We ran r²SCAN+rVV10 on C7H6AgF3N2O2 (space group P-1) and found that its hole effective mass at 2° from [101̄] is 2.7 m_e, its hole effective mass at 20° from [11̄1] is 4.3 m_e and its hole mass 20° off the (010) normal is 16 m_e. We ran r²SCAN+rVV10 on Na(H₂SO₄)₃(HSO₄) (space group P1) and found that its 1s-projected electron count per H site in the occupied bands is 0.4, its mean energy of the filled hydrogen 1s states measured from the valence band edge is -8.34 eV, its 3p-projected electron count per S site in the occupied bands is 1.3, its mean energy of the filled sulfur 3p states measured from the valence band edge is -6.42 eV, its 2p-projected electron count per O site in the occupied bands is 4.9 and its mean energy of the filled oxygen 2p states measured from the valence band edge is -3.06 eV. We ran r²SCAN on Ca₂YAg₂ (space group P4/mbm) and found that its visible light transmittance of a 10 nm film is 37 %, its width of the hyperbolic frequency range is 0.00 eV and its average interband ε₂ between 800 and 2500 nm is 41. When Pt8Zn2Ge (space group C2/m) is calculated with r²SCAN, the ħω_p (intraband, unscreened) is 3.74 eV, the minimum unscreened ħω_p over polarizations is 3.53 eV, the energy of the lowest plasmon mode is 22.33 eV, the −ε′/ε″ (633 nm) is 0.27, the solar-weighted absorptance of an optically thick sample is 36 % and the visible light transmittance of a 10 nm film is 20 %. When SrMoO4 (space group P21/c) is calculated with r²SCAN with HSE06 band edges, the p-type pinning level above the valence band edge is 2.07 eV. We ran GGA-PBEsol on Cu3Au-type La₃In (space group Pm3̄m) and found that its volumetric mass density is 7.21 g cm⁻³, its decomposition energy (negative if stable) is -26 meV/atom and its density of states at the Fermi level is 1.50 per eV per atom. When RhCo₃ (space group P6₃/mmc) is calculated with PBEsol+DMFT, the maximum long-time d-shell magnetic moment in the paramagnetic phase is 0.717 μ_B and the largest instantaneous d-electron local moment is 1.628 μ_B. When HfZr₂S₅Te (space group P1) (P1 ordered phase, 44% dissimilar pairs) is calculated with PET-OMat-S+D3(BJ) (machine-learned potential), the V/N is 23.3 Å³ per atom. We ran r²SCAN+rVV10 on SrMgSn₂Cl₈ (space group P2/m) and found that its 5s-projected electron count per Sn site in the occupied bands is 2.0, its mean energy of the filled tin 5s states measured from the valence band edge is -4.58 eV, its 5p-projected electron count per Sn site in the occupied bands is 1.3, its 3p-projected electron count per Cl site in the occupied bands is 5.6 and its mean energy of the filled chlorine 3p states measured from the valence band edge is -2.71 eV. We ran r²SCAN on Y₃ScS₆ (space group R3̄) (at T = 300 K) and found that its frequency at which the normalised accumulated lattice thermal conductivity reaches 50% is 45 cm-1 and its frequency at which the normalised accumulated lattice thermal conductivity reaches 90% is 110 cm-1. When PtZnAl₄ (space group I4₁/amd) is calculated with r²SCAN, the 5d-projected electron count per Pt site in the occupied bands is 9.0, the E_F-referenced center of mass of the occupied Pt 5d partial DOS is -4.63 eV, the 3d-projected electron count per Zn site in the occupied bands is 9.9, the E_F-referenced center of mass of the occupied Zn 3d partial DOS is -8.03 eV, the 3p-projected electron count per Al site in the occupied bands is 2.2 and the E_F-referenced center of mass of the occupied Al 3p partial DOS is -3.71 eV. When BaAgAl₂ (space group Cmcm) is calculated with r²SCAN, the Bader partial charge averaged over Ba sites is 1.19 e, the Bader partial charge averaged over Ag sites is -2.08 e and the Bader partial charge averaged over Al sites is 0.44 e. We ran r²SCAN on Cu₂Cr₃GeS₈(0001) surface (space group R3̄m) (top layer Cu, then 3 S) and found that its E_vac − E_F is 5.96 eV. When SrPdIn₃(212) surface (space group Pnma) is calculated with r²SCAN, the E_vac − E_F is 3.55 eV. We ran r²SCAN on Na₄ScPu₃S₈ (space group R3̄m) and found that its magnitude of m_s(Pu) with SOC is 4.54 μ_B and its total m_s (with SOC) is 14.55 μB per formula unit. We ran r²SCAN on FePt₅Cu₂ (space group I4/mmm) and found that its 400–700 nm absorption cross section per volume of a sphere in water in the small-particle limit is 12 μm²/μm³ and its 700–1350 nm absorption cross section per volume of a sphere in water in the small-particle limit is 2.8 μm²/μm³. We ran r²SCAN on Ca₂Mg₃Ir₂ (space group C2/m) and found that its nearest-neighbour bond length d(Mg–Ir) is 2.67 angstrom and its nearest-neighbour bond length d(Ca–Ir) is 2.98 angstrom. We ran rVV10 on rock-salt RbBr (space group Fm-3m) and found that its elastic modulus C33 is 41.2 GPa, its elastic modulus C44 is 3.5 GPa and its elastic modulus C66 is 3.5 GPa. Measurements on it find a C44 of 3.8 GPa (cubic, single crystal, 300 K). We ran HSE on Cd₅S₃Te₂ (space group Imm2) and found that its m_e* is 0.13 m_e. We ran r²SCAN on the point defect V_Mg⁰ in SrMg₂N₂ (space group P3̄m1) (under magnesium-rich conditions) and found that its formation energy is 4.16 eV. We ran r²SCAN on V₆MnRh (space group Amm2) and found that its V 3d PDOS at E_F (states/eV/V atom) is 0.53, its Mn 3d PDOS at E_F (states/eV/Mn atom) is 0.38 and its Rh 4d PDOS at E_F (states/eV/Rh atom) is 0.20. We ran r²SCAN on Zr₃S (space group P4₂/n) and found that its magnetization M is 0.00 μB/atom. When YMnPt₆ (space group P4/mmm) is calculated with r²SCAN, the magnitude of m_s(Mn) with SOC is 4.14 μ_B, the magnitude of m_s(Pt) with SOC is 0.11 μ_B and the total m_s (with SOC) is 4.74 μB per formula unit. When Pd7InP2 (space group I4/mmm) is calculated with r²SCAN, the width of the hyperbolic frequency range is 0.00 eV and the average interband ε₂ between 800 and 2500 nm is 34. When Fe₆₅Si₁₇Ta₁₈ metallic glass is calculated with r²SCAN (remark: a learned potential made the glass), the gravimetric density is 9.483 g cm⁻³, the mean coordination is 12.475, the mean bond length is 2.641 angstrom and the energy of formation is -0.042 eV per atom. We ran r²SCAN+rVV10 on BaSb₂S₄ (space group P2₁/c) and found that its rms displacement of S along the a axis at 298 K is 0.115 angstrom, its rms displacement of S along the b axis at 298 K is 0.123 angstrom and its rms thermal displacement of S atoms parallel to c at 298 K is 0.136 angstrom. We ran HSE on BaLiCuO₂ (space group Imma) (1:1 superlattice) and found that its computed band gap E_g is 3.49 eV. We ran Boltzmann equation in PET-MAD, on a structure that the potential relaxed and DFT didn't, with K's mass set to 132.9 on KBeP (space group Pnma) (temperature: 300, mass of: K, mass: 132.9) and found that its MLIP-BTE ⟨κ_l⟩ at 300 K with one element assigned a different mass is 3.61 W/(m·K), its maximum directional κ_lat at T = 300 K from the phonon BTE with an ML potential and an artificial mass for one element is 9.23 W/(m·K), its lattice thermal conductivity along the least conductive direction at 300 K (BTE, machine-learned potential, atomic mass of one element changed) is 0.77 W/(m·K), its ratio of κ_ph along the most conductive direction to that along the least conductive at 300 K with one element assigned a different mass (Boltzmann transport, ML force field) is 11.97, its average κ_L at 300 K without isotope scattering (MLIP, BTE, one element's mass altered) is 3.61 W/(m·K) and its average phonon linewidth-to-frequency ratio at 300 K from the Boltzmann transport equation using a machine-learned potential with the mass of one element altered is 3.80 %. We ran r²SCAN+rVV10 on InSiTe (space group R3̄m) and found that its C11 is 85.4 GPa, its C12 is 23.5 GPa, its C13 is 11.0 GPa, its C33 is 42.7 GPa, its C44 is 13.2 GPa and its C14 is -1.2 GPa. When LaBi (space group Fm-3m) is calculated with r²SCAN+rVV10, the Bader partial charge averaged over La sites is 1.56 e and the Bader partial charge averaged over Bi sites is -1.56 e. We ran r²SCAN on Hf4CN3 (space group R-3m) and found that its bulk elastic modulus is 271 GPa. We ran r²SCAN on Sr₄Al₆O₁₂Te sodalite (remark: signs depend on the cell's orientation) and found that its e14 coefficient is 0.24 C/m².